DFT results

Task: estimate the SevenNet-l3i5 (machine-learned potential) result for MgCd₇O₈ (Cm, no. 8).
Answer: volume of the unit cell 526.2 Å³ and number of atoms in the cell 32

Q: What does r²SCAN give for KCuS (Cmcm)?
A: The conventional cell volume is 369.5 Å³ and the number of formula units Z is 4.

Task: estimate the r2SCAN+rVV10 result for YZr5N6 (C2/m).
Answer: unit-cell volume (24 atoms) 295.7 Å³

Q: What does r2SCAN+rVV10 give for Ag₂MnV₃Se₂S₆ (R3m, no. 160)?
A: The unit-cell volume (hexagonal axes, 42 atoms) is 804.7 Å³.

Q: What does r2SCAN+U give for KAgMo₃O₁₀ (Pnma, no. 62)?
A: The volume of the unit cell (Z = 4) is 847.8 Å³.

Task: estimate the GGA-PBEsol result for LiGeP (P3m1, no. 156).
Answer: unit cell volume 55.76 Å³ and number of atoms in the cell 3

Task: estimate the r²SCAN result for La2Cd3As4 (P3m1).
Answer: volume of the unit cell (9 atoms) 244.4 Å³ and volume per atom 27.16 Å³

Q: What does r²SCAN give for La₂AlSiH₃ (Amm2, no. 38)?
A: The unit cell volume is 226.0 Å³ and the number of atoms in the cell is 14.

Task: estimate the HSE06+D3(BJ) result for C4H5N3Se (P-1).
Answer: conventional cell volume 288.2 Å³, number of atoms in the cell 26 and volume per atom 11.08 Å³

Task: estimate the HISS+SOC result for CaAuNiGe₂ (I-4m2, no. 119).
Answer: unit cell volume 182.4 Å³ and number of atoms in the cell 10

Task: estimate the r²SCAN result for Cd₃ZnS₄ (Cm, no. 8).
Answer: unit cell volume 382.2 Å³ and number of atoms in the cell 16

Q: What does MACE-MPA-0 (machine-learned potential) give for InBiSe₂ (Cm, no. 8)?
A: The conventional cell volume is 245.0 Å³ and the number of formula units Z is 2.

Q: What does PBE+D3(BJ) give for TlInTe₅ (C2, no. 5)?
A: The volume of the conventional unit cell is 1443 Å³, the number of atoms in the cell is 42 and the volume per atom is 34.36 Å³.

Q: What does r²SCAN give for NbIr (Pmma, no. 51)?
A: The unit cell volume is 190.4 Å³ and the number of formula units Z is 6.

Task: estimate the r²SCAN result for Mo2Zn (P-3m1).
Answer: volume of the unit cell (Z = 1) 45.30 Å³

Task: estimate the GGA-PBEsol result for NaCl-type titanium monoboride.
Answer: volume of the unit cell 90.54 Å³ and number of atoms in the cell 8